Simulation summary

MgGa₂Ge₂ [I4/mmm, No. 139] by PBEsol (remark: without LO-TO splitting) → top zone-centre optical mode 264 cm-1
I-42d ZnCN2(110) on P-3m1 CaZn2As2(10-11) by r2SCAN+rVV10 with HSE06 band edges → hole barrier from ZnCN₂ into CaZn₂As₂ -2.96 eV, electron barrier from CaZn₂As₂ into ZnCN₂ 0.743 eV
CsK₃GaI₅ [P1, No. 1] by r2SCAN → highest Gamma-point phonon wavenumber of the calculated cell 117.2 cm-1, energy of mixing ΔE_mix (reference states: K₄GaI₅ and Cs₄GaI₅, both in space group I4) 11.88 meV atom⁻¹
δ-Y₂S₃ [P2₁/m, No. 11] by r2SCAN with spin–orbit coupling → intrinsic Seebeck coefficient at 900 K with DOS scattering -503 μV/K